| formula | space group | case | method | electronic heat capacity coefficient γ [mJ/(mol K²)] |
|---|---|---|---|---|
| Co₃Ni | Pm3̄m, No. 221 | at 4.5 GPa | PBEsol+DMFT | 74.84 |
| WNi₂Al | P4/mmm, No. 123 | - | PBEsol+DMFT | 9.440 |
| HfNb₂O₄ | I4₁/amd, No. 141 | on the lattice of HfV2O4 | PBEsol+DMFT | 5.439 |
| CaFe₂SiP(100) surface | I4mm, No. 107 | 5.8 Å film | PBEsol+DMFT | 74.40 |